Compound	Symmetry	System	Functional	Work function Φ [eV]
Sm$_{2}$CrNiSi$_{4}$(010)	Pmmn	-	DFT-r2SCAN	3.97
CrWCN	P3m1	(11-20) surface, 4.2 Å film	PBEsol+SOC	4.50
SmPd2Ge(110)	Pnma, #62	-	DFT-r2SCAN	3.93
HfTe(21$\bar{3}$1)	P$\bar{6}$m2	terminated by Hf over Te	DFT-r2SCAN	3.80